First-principles data

r2SCAN meta-GGA gives ScYO₂Se (space group P2₁/m, No. 11) a V_zz at the Y nucleus of 4.37 ×10²¹ V/m², an EFG asymmetry parameter η at the Y site of 0.53, a V_zz at the Sc nucleus of 4.28 ×10²¹ V/m², an EFG asymmetry parameter η at the Sc site of 0.53, a magnitude of the Sc quadrupole coupling constant of 22.7 MHz and a highest nuclear quadrupole resonance frequency of scandium of 4.73 MHz.
r2SCAN with HSE06 band edges gives N_O in yttrium scandium oxide Y₃ScO₆ (space group Cmc2₁, No. 36) (4a position with (x, y, z) = (0, 0.48, 0.83)) an emission FWHM at 300 K for electron capture in charge state 0 of 0.66 eV.
r2SCAN meta-GGA predicts that Mg₂Ag₄Sn intermetallic (space group Immm, No. 71) has a formation energy per atom of -0.1 eV atom⁻¹.
r2SCAN meta-GGA gives Mg₄SrLi₆Si₂Te₂Se₂ (space group R3̄m, No. 166) a bulk modulus B_0 of 40 GPa.
HSE06 hybrid DFT gives LaBiIn2Te4 (space group P2/m) a computed band gap of 0.0 eV.
r2SCAN+U predicts that Cr₃Ti₄P₆O₂₄ (space group P1̄, No. 2) has an elastic stiffness constant C11 of 335 GPa, an elastic stiffness constant C12 of 74.0 GPa, an elastic stiffness constant C13 of 66.2 GPa, an elastic stiffness constant C22 of 207 GPa, an elastic stiffness constant C23 of 90.5 GPa and an elastic stiffness constant C33 of 154 GPa.
r2SCAN+rVV10 gives Cs₃ClF₂ (space group P3̄m1, No. 164) a V_zz at the Cl nucleus of 1.02 ×10²¹ V/m², an EFG asymmetry parameter η at the Cl site of 0.00, a magnitude of the Cl quadrupole coupling constant of 2.01 MHz, a highest nuclear quadrupole resonance frequency of chlorine of 1.00 MHz, a V_zz at the F nucleus of -0.017 ×10²¹ V/m² and an EFG asymmetry parameter η at the F site of 0.00.
PET-OMAD-S (machine-learned potential) predicts that the cesium magnesium rhodium chloride CsMgRhCl₆ (space group P312, No. 149) has a formation energy per atom of -1.4 eV atom⁻¹.
r2SCAN meta-GGA gives V3Cr3As2 (space group R32) a Bader partial charge averaged over V sites of 0.70 e, a Bader partial charge averaged over Cr sites of 0.19 e and a Bader partial charge averaged over As sites of -1.34 e.
r2SCAN meta-GGA predicts that Pb2(BO3)F (space group P63/m) (at 300 K) has an a-axis phonon thermal conductivity κ_ph of 0.95 W/(m·K), a b-axis lattice thermal conductivity of 0.95 W/(m·K) and a lattice thermal conductivity κ_l in the c direction of 0.56 W/(m·K).
r2SCAN + spin-orbit coupling gives holes in Bi2GeSe4 (space group R-3m) (remark: The undoped crystal's own electrons and holes change the coefficient by 10 μV/K or more up to 10¹⁹ per cm³ at 600 K and up to 10²⁰ at 900 K, and the second set's often at heavier doping and lower temperature too. Those values hang on the gap, and on giving electrons and holes the same relaxation time. r2SCAN usually makes a gap too narrow. HSE06 gives these bands a gap of 0.33 eV) a thermopower at 300 K for a doping level of 1e+18 cm⁻³ of 375 uV/K, a thermopower at 300 K for a doping level of 1e+19 cm⁻³ of 236 uV/K, a thermopower at 300 K for a doping level of 1e+20 cm⁻³ of 158 uV/K and a thermopower at 300 K for a doping level of 1e+21 cm⁻³ of 73 uV/K.
WC gives a neutral Cd interstitial in Cd7Se6Te (space group R3m) (42-atom cell) a computed occupied-unoccupied gap of 0.000 eV.